Calculated properties

When Mg₂SiO₄ (dimagnesium silicate) (I4̄2d) is calculated with r²SCAN, the cell volume is 309.8 Å³, the number of atoms in the cell is 28 and the volume per atom is 11.06 Å³.
When Ag1 La5 Se8 (I4̄) is calculated with SCAN0, the cell volume (28 atoms) is 739.8 Å³.